Computed values

At the PBEsol level, Ca4ZrIr in P4/nmm shows a unit cell volume of 394.3 Å³ and a number of atoms in the cell of 12.

According to optB88-vdW, TiSnS3Se in P3m1 has a cell volume of 263.1 Å³, a number of atoms in the cell of 12 and a volume per atom of 21.93 Å³.